{"compound": "LaAuGe", "space_group": "P-6m2, no. 187", "system": "(11-20) surface, 6.6 Å film", "method": "HSE", "remark": "doubtful: it includes the strain energy of another functional's geometry", "surface formation energy [J/m2]": 1.16}